YN [P6_3/mmc] by AM05 -> computed band-gap energy 0.63 eV; vs observed: YN (Fm-3m): band gap 1.5 eV
Ba2P2O7 [C2/m], at the lattice parameters of Sr2P2O7 by DD-RSH-CAM -> computed band-gap energy 8.91 eV
Fr2Pd3Te4 [Fmmm] by HSE06 hybrid DFT -> computed band-gap energy 1.24 eV
GaZnCu2Si2P3S3 [P3_1] by r2SCAN meta-GGA -> computed band-gap energy 1.02 eV
SrZnAs0.233Sb0.767F [P4/nmm], random alloy by HSE06 hybrid DFT -> computed band-gap energy 0.76 eV
Al2Ga2N3As [Cm] by BLYP -> computed band-gap energy 0.00 eV
MgBe2Te3 [Cmc21] by G0W0 with spin-orbit coupling -> computed band-gap energy 3.51 eV
Al3AsSb2 [I-4m2], under uniaxial strain of +3% in the [001] direction by RS-DDH -> computed band-gap energy 1.37 eV